At the LDA level, CdZnSeTe in R3m shows a unit cell volume (hexagonal axes) of 333.3 Å³ and a number of formula units Z of 3.